First-principles data

Formula; Symmetry; Functional; Cell volume V (13 atoms) [Å³]
trigonal PbAl2Si2O8; #147; r2SCAN; 180.0